Q: What does DFT-r2SCAN give for Ca3PbSn4O12 (calcium lead tin oxide) (Pm, no. 6)?
A: The elastic shear modulus is 85 GPa and the Young's modulus of elasticity is 217 GPa.

Task: estimate the r²SCAN+U+rVV10 result for CoMn3O8 (cobalt manganese oxide) (R-3m, no. 166) (at 300 K).
Answer: lattice thermal conductivity κ_L 100 W/mK, isotopically pure κ_ph 100 W/mK, phonon thermal conductivity for a grain size of 100 nm 49 W/mK, lattice component of thermal diffusivity 38 mm²/s, C_V/V 2.73 MJ/(m³ K) and anharmonic phonon line width in % of frequency (heat-capacity-weighted average) 0.32

Q: What does vdW-DF3-opt2 give for BeZn2S3 (beryllium zinc sulfide) (Imm2, no. 44)?
A: The lowest ω_opt(Γ) (< 0 if imaginary) is 95.45 cm-1.

Q: What does DFT-r2SCAN give for Ba3La4O9 (barium lanthanum oxide) (R3, no. 146)?
A: The mean on-site force constant Φ_ii of Ba is 87 N/m, the mean on-site force constant Φ_ii of La is 198 N/m and the mean on-site force constant Φ_ii of O is 94 N/m.

Q: What does r²SCAN shifted to the HSE06 gap give for Ba2YVO6 (barium yttrium vanadium oxide) (Fm-3m, no. 225)?
A: The long-wavelength refractive index is 2.25, the high-frequency dielectric constant ε_∞ is 5.07, the refractive index at 589 nm is 2.38, the reciprocal dispersive power is 12, the direct absorption edge (α = 1 μm⁻¹) is 3.18 eV and the theoretical blueshift of the absorption onset from the bandgap is 0.34 eV.

Task: estimate the r²SCAN+rVV10 shifted to the HSE06 gap result for TlCuThSe3 (thallium copper thorium selenide) (Cmcm, no. 63).
Answer: long-wavelength refractive index 2.79, high-frequency dielectric constant ε_∞ 7.77, refractive index at 589 nm 3.09, long-wavelength birefringence 0.165, double refraction for 589 nm light 0.222 and direct absorption edge (α = 1 μm⁻¹) 2.58 eV

Q: What does DFT-r2SCAN give for MgNi3Al2 (P4/mmm)?
A: The ε_2^inter(3 eV) is 9.4 and the ε_2^inter(5 eV) is 7.5.

Task: estimate the DFT-PBEsol result for a neutral Pd antisite on the Ga site in intermetallic Pd4Cu3Ga (I4/mmm, no. 139) (32-atom cell).
Answer: mean density of states in a window of roughly ±0.4 eV centred on E_F 0.408 states/eV per atom

Task: estimate the r²SCAN+rVV10 result for K2SbCl5 (P2_1/c, no. 14).
Answer: main component V_zz of the EFG tensor at Sb -14.9 ×10²¹ V/m², electric field gradient asymmetry η at the antimony nucleus 0.12, magnitude of C_Q(Sb) 196 MHz and highest ν_NQR(Sb) 58.5 MHz

Task: estimate the DFT-HSE06 result for a scheelite lutetium vanadate(112) slab (outermost layer O, subsurface 2 O, from the bulk band edges).
Answer: surface ionisation energy 8.48 eV

Task: estimate the PET-MAD-S 1.6 (machine-learned potential) result for ordered PbSe0.5S1.5 (Fmm2, no. 42).
Answer: volume per atom 24.8 A^3/atom

Task: estimate the r²SCAN+U+rVV10 result for PbV(OH)2F3 (P-1, no. 2).
Answer: T_CW -39 K